DFT results

## Ag-Au compound Ag3Au (I4/mmm)
r²SCAN results
⟨V_Bader⟩(Ag): 16.5 Å³
⟨V_Bader⟩(Au): 19.9 Å³

## Mo3RuN4 (molybdenum ruthenium nitride) (P-6m2)
r²SCAN results
bulk modulus B: 353 GPa

## Rb2LiAsF6 (Fm-3m)
N12 results
min. optical phonon freq. at Γ (imag. as negative): -125.9 1/cm
one-third of the trace of the high-frequency dielectric tensor: 2.427
directionally averaged long-wavelength refractive index: 1.558
optical birefringence (extraordinary minus ordinary): 0.000

## ZnSnF6 (zinc hexafluorostannate) (P312)
PET-MAD-S 1.6 (machine-learned potential) results
formation energy from the elements: -2.69 eV atom⁻¹

## BaV3O8 (barium vanadium oxide) (P-1), calculated at 600 K
r2SCAN+U results
force from third-order IFCs as % of that from second-order IFCs at classical thermal displacements: 22
percentage share of four-phonon interactions in the scattering of heat-conducting phonons: 13
percentage contribution of tunneling to thermal conductivity: 36

## Ca3MgGa2 (P4/mmm)
r²SCAN results
ħω_p: 5.03 eV
√⟨v_F²⟩: 7.01 ×10⁵ m/s
ρ0 × λ: 14.5 ×10⁻¹⁶ Ω m²
ωp,min: 4.60 eV
plasma frequency along the direction where it is highest: 5.23 eV
ρ0λ along the best axis: 13.6 ×10⁻¹⁶ Ω m²

## Fe8Co2Ga (C2/m)
r²SCAN results
elastic constant C11: 246 GPa
elastic constant C12: 134 GPa
elastic constant C13: 139 GPa
elastic constant C22: 244 GPa
elastic constant C23: 140 GPa
elastic constant C33: 257 GPa

## wurtzite zinc oxide (P63mc)
HSE results
calculated min. direct gap: 2.53 eV
experiment: band gap = 3.35 eV (wurtzite, 300 K, direct)